Crystal & Symmetry & Case & Functional & Result \\
\hline
monoclinic GaGeO3 & C2/c & - & DFT-HSE06 & calculated smallest valence-to-conduction band separation at the same k-point 3.25 eV; calculated electronic band gap E_g with SOC included 3.25 eV \\
film of Fm-3m NaF(100) on P63/m LaBr3(11-20) & - & - & r²SCAN+rVV10 & interface separation energy 0.120 J m⁻²; closest atomic contact across the interface 3.07 Å; interface dipole Δ 0.0734 eV \\
Pnma MoO3(100)/P-3m1 La2O2Se(0001) heterostructure & - & - & r²SCAN+rVV10 with HSE06 band edges & valence band discontinuity ΔE_v (positive if higher in MoO3) -3.33 eV; conduction band discontinuity ΔE_c (positive if higher in MoO3) -3.39 eV \\
rhombohedral Y3InO6 & R-3 & - & r²SCAN (on a learned potential's structures, which DFT didn't relax again where its forces were small, with any size correction from that potential's own relaxations) & hydrogen interstitial migration energy for three-dimensional diffusion 0.863 eV \\
Ba8RhPt2In & P2/m & - & DFT-r2SCAN & per-atom electron population of the occupied Ba(5p) states 6.0; Ba 5p-band center vs. E_F (occupied states) -14.17 eV; per-atom electron population of the occupied Rh(4d) states 9.1; Rh 4d-band center vs. E_F (occupied states) -1.66 eV; per-atom electron population of the occupied Pt(5d) states 9.6; Pt 5d-band center vs. E_F (occupied states) -2.84 eV \\
tetragonal Sc3Cu2Al & P4/mmm & with the lattice vectors of Ti3Cu2Al & r²SCAN-L & density of states within about 0.2 eV of the Fermi energy 0.915 states/eV per atom \\
cubic Y3MgC & Pm-3m & - & DFT-r2SCAN & λ at the reflectance dip 440 nm; R at the reflectance dip 48 % \\
triclinic C5H4Br13Cu5N & P-1 & - & r²SCAN+rVV10 & principal EFG component V_zz at the N site 1.80 ×10²¹ V/m²; N quadrupolar asymmetry parameter η_Q 0.36; N NQCC (absolute value) 0.888 MHz; highest N NQR frequency 0.745 MHz \\